Within r2SCAN meta-GGA, HfZrMoPt (P4mm) is found to have a L* value of 79, a CIELAB a* (+ red, − green) of -1, a CIELAB b* (+ yellow, − blue) of 0.00 and a CIELAB chroma C* of 1.

Within r2SCAN meta-GGA, SrCo2Si (R-3m) is found to have a L* value of 75, a CIELAB a* (+ red, − green) of 2, a CIELAB b* (+ yellow, − blue) of 3 and a CIELAB chroma C* of 3.

Within r2SCAN meta-GGA, Ag₄In₂La (No. 139) is found to have a L* value of 82, a CIELAB a* (+ red, − green) of 0.00, a CIELAB b* (+ yellow, − blue) of 2 and a CIELAB chroma C* of 2.

YRh2 (Fd-3m) was studied in r2SCAN meta-GGA, where its L* value equals 83, its CIELAB a* (+ red, − green) equals 5, its CIELAB b* (+ yellow, − blue) equals 0.00 and its CIELAB chroma C* equals 5.